Ti2Sn3 (space group P4/m) was studied in r2SCAN meta-GGA, where its magnetic moment equals 0.0 μB per atom.